| crystal | symmetry | method | Ru–C nearest-neighbor distance [Å] | Ru–P nearest-neighbor distance [Å] | La–C nearest-neighbor distance [Å] |
|---|---|---|---|---|---|
| LaRu2CP | Cmcm, #63 | DFT (r2SCAN) | 1.87 | 2.46 | 2.73 |